Calculated properties

compound & space group & theory & remark & result \\
\hline
Sr2Ag2PAs & #38 & HISS & - & volume of the conventional unit cell 289.5 Å³; number of formula units Z 2 \\
B2NP & #156 & GFN1-xTB (tight binding) & doubtful: it relaxed to a cell whose proportions differ from the given one's by over 8% & volume of the unit cell 126.7 Å³; number of atoms in the cell 12 \\
PtRhAl4 & #123 & PBEsol & - & volume of the conventional unit cell (6 atoms) 101.9 Å³; volume per atom 16.98 Å³ \\
Bi5Ir2O12 & #12 & r2SCAN & - & unit cell volume (Z = 2) 549.9 Å³ \\
Ti2O2N & #164 & r2SCAN+rVV10 & - & conventional cell volume (5 atoms) 52.25 Å³ \\
NaLu5C2O4 & #12 & r2SCAN & - & volume of the conventional unit cell 327.1 Å³; number of atoms in the cell 24 \\
GeIrF8 & Cc & r2SCAN+rVV10 & - & cell volume V (Z = 4) 479.6 Å³ \\
BaPdH6 & #166 & PBEsol & - & cell volume (hexagonal axes, 24 atoms) 272.3 Å³; volume per atom 11.35 Å³ \\
PbSnS2 & #12 & r2SCAN & - & unit cell volume 205.0 Å³; number of formula units Z 2; volume per atom 25.63 Å³ \\
SrWNiAs2 & #119 & MACE-MPA-0 (machine-learned potential) & - & unit cell volume 203.5 Å³; number of formula units Z 2; volume per atom 20.35 Å³ \\
SrAuPb2 & #63 & r2SCAN & - & cell volume V (Z = 4) 490.4 Å³; volume per atom 30.65 Å³ \\
Mg2CdHgSe4 & P3m1 & MACE-MPA-0 (machine-learned potential) & - & volume of the unit cell 230.9 Å³; number of formula units Z 1 \\
Ga2SbAs & #156 & PBE & - & volume of the conventional unit cell (4 atoms) 108.8 Å³ \\
CdGePAs & #24 & PET-OMat-S (machine-learned potential) & - & unit cell volume 395.3 Å³; number of formula units Z 4 \\
GdSn23O47F & #38 & r2SCAN & - & conventional cell volume (144 atoms) 1763 Å³ \\
ZrAgSn & P63mc & r2SCAN & - & conventional cell volume 124.3 Å³; number of formula units Z 2; volume per atom 20.72 Å³ \\
Mo2SiGe3 & Amm2 & PBEsol & - & unit cell volume 173.2 Å³; number of formula units Z 2 \\
Sc2ZrAgCu2Al3 & #38 & PET-OMat-S (machine-learned potential) & - & cell volume V (18 atoms) 316.0 Å³ \\
Sn3Ge12Pb & P3m1 & optPBE-vdW & - & cell volume V (Z = 1) 441.4 Å³ \\
Y3BiS6 & #11 & r2SCAN & - & conventional cell volume (20 atoms) 480.4 Å³ \\
SnSi7C8 & #216 & r2SCAN & - & volume of the unit cell 703.2 Å³; number of formula units Z 4 \\
Sr5La3Ru4Ta4O24 & P1 & r2SCAN & - & conventional cell volume 509.2 Å³; number of atoms in the cell 40 \\
Zn4S2SeTe & I-42m & Stillinger-Weber (force field) & - & cell volume V 365.3 Å³; number of atoms in the cell 16; volume per atom 22.83 Å³ \\
La2GeI2 & #164 & r2SCAN+D4 & - & volume of the unit cell (5 atoms) 191.6 Å³ \\
nickel bromide & #166 & r2SCAN+rVV10 & - & unit cell volume (hexagonal axes, 9 atoms) 210.6 Å³; volume per atom 23.40 Å³ \\
Ni3AuSe & #221 & PBEsol & - & cell volume V (5 atoms) 76.99 Å³; volume per atom 15.40 Å³ \\
GST124 & #119 & AM05 & - & unit cell volume 432.4 Å³; number of atoms in the cell 14 \\
TaWMo2C4 & #156 & PBEsol & - & conventional cell volume (8 atoms) 83.72 Å³ \\
GeHf3O8 & #10 & PBEsol & - & unit-cell volume 139.5 Å³; number of formula units Z 1; volume per atom 11.63 Å³ \\
CsK4H5 & #12 & PBEsol & - & unit cell volume 475.4 Å³; number of atoms in the cell 20 \\
ZnFeGaO4 & Imma & r2SCAN & - & volume of the conventional unit cell (28 atoms) 295.4 Å³; volume per atom 10.55 Å³ \\
Bi3Sb5 & #160 & LDA & - & conventional cell volume (hexagonal axes, 24 atoms) 752.5 Å³ \\